First-principles data

formula & space group & case & functional & remark & result \\
\hline
monoclinic hafnium oxide & P21/c, monoclinic & (Nb(Hf) + N(O)) complex & HSE06 & N_O–Nb_Hf(+6) may not be converged; shallow levels aren't counted & highest charge state in which the defect is stable 6 e \\
4H-silicon carbide & P63mc, hexagonal & (O(C) + Mg(Si)) complex & HSE06 & shallow levels aren't counted & highest charge state in which the defect is stable 1 e; most negative stable charge state -1 e \\